K3Na3GeI8 [R-3m]; r2SCAN+rVV10; field gradient Vzz (K): -0.84 ×10²¹ V/m²; field gradient's asymmetry (K): 0.27; quadrupole coupling size (K): 1.23 MHz; highest NQR line (K): 0.622 MHz; field gradient Vzz (Na): 0.145 ×10²¹ V/m²; field gradient's asymmetry (Na): 0.45
Sr2PtAu [Amm2]; r²SCAN (remark: metallic, and in good metals electrons carry most of the heat); bulk over shear modulus: 2.11; longitudinal sound speed: 3.11 km/s; transverse sound speed: 1.68 km/s; mean sound speed: 1.87 km/s; Debye temperature: 184 K; minimum lattice thermal conductivity: 0.39 W/(m K)
NiGeO3 [Pmma]; HSE; calculated least direct gap: 3.11 eV
2H-stannic sulfide; r2SCAN+rVV10; mean linear thermal expansion (100 K): 7.2 ppm/K; mean linear thermal expansion (200 K): 10.2 ppm/K; mean linear thermal expansion (300 K): 11.1 ppm/K; mean linear thermal expansion (400 K): 11.5 ppm/K; mean linear thermal expansion (500 K): 11.7 ppm/K; mean linear thermal expansion (700 K): 11.8 ppm/K
TiBiCuS4 [Imma], in the CuBiHfS4 lattice; GGA-PBEsol; lowest optical phonon at the zone centre (negative if imaginary): -66.21 cm⁻¹
Ga2AsP (100) [zincblende (110)] on a SrMg2Bi2 (10-11) substrate; r2SCAN+rVV10; work of separation: 0.61 J/m²; shortest distance across: 2.47 Å; interface dipole: 1.06 eV
Ga2Sr3As4 [C2/c]; r2SCAN and r2SCAN+rVV10; highest polar longitudinal frequency: 256 cm-1
KAmBr3 [Cmcm]; r2SCAN+rVV10; other spins edge below the valence band top: 3.70 eV; other spins edge above the conduction band bottom: 0.61 eV
Ti6C4Bi [Cmcm]; r²SCAN; mean Bader charge (Ti): 1.52 e; mean Bader charge (C): -1.97 e; mean Bader charge (Bi): -1.24 e
Ti3B2 [P4/mbm]; LDA; volume: 11 Å³/atom
Zr4V5 [I4/mmm]; GGA-PBEsol; magnetic moment: 0.0 μB/atom
Fe2MgO3 [P-1], neutral iron vacancy, iron chemical potential at its upper limit; r2SCAN+U; formation energy: 0.6 eV
AgCuLa2Zn2P4 [Cm]; LDA; calculated smallest direct gap: 0.217 eV
BaAu2GeSe2S2 [C2]; r2SCAN+rVV10; formation energy: -0.8 eV/atom
IrRuCoV [Pmmm]; r²SCAN; quadrupole coupling size (Co): 23.7 MHz; highest NQR line (Co): 4.57 MHz; field gradient Vzz (Ru): 4.57 ×10²¹ V/m²; field gradient's asymmetry (Ru): 0.50; quadrupole coupling size (Ru): 50.8 MHz; highest NQR line (Ru): 14.6 MHz
Li2CaSrP2 [P-3m1]; GGA-PBEsol; lowest optical phonon at the zone centre (negative if imaginary): 109.5 cm⁻¹; mean electronic relative permittivity: 8.566; long-wavelength refractive index (mean over directions): 2.927
GaAu4Sc5 [P4/mmm]; r²SCAN; formation energy: -0.8 eV/atom
In0.0625Al0.9375P0.9375Sb0.0625/Ge on Ge(110); HSE06 + spin-orbit coupling; hole barrier from the first layer into the second: -1.323 eV; calculated first layer's gap: 1.867 eV; calculated second layer's gap: 0.716 eV
AsP3 [Cm]; r2SCAN+rVV10 shifted to the HSE06 gap; calculated onset above band gap: 1.71 eV; onset of direct absorption at 10 per μm: 2.55 eV; direct absorption at 589 nm: 0.37 per μm; efficiency of an ideal solar cell 0.5 μm thick by direct absorption: 4.2 %
NbTa3Ti2 [P2_1/m]; r²SCAN; volume: 18 Å³/atom
VMnMg30O32 [P4/mmm]; r2SCAN+U; quadrupole coupling size (V): 1.93 MHz; highest NQR line (V): 0.413 MHz
CoMn3N [Pm-3m]; r²SCAN; bulk modulus: 140 GPa
Au4CaBa2Ge3 [P-4m2]; r²SCAN; calculated band gap: 0.0 eV
RhMgSr2O6 [I4/m]; r2SCAN shifted to the HSE06 gap; refractive index at long wavelengths: 2.96; electronic permittivity: 8.76; refractive index at 589 nm: 2.18; birefringence at long wavelengths: 0.053; birefringence at 589 nm: 0.608; onset of direct absorption at 1 per μm: 1.34 eV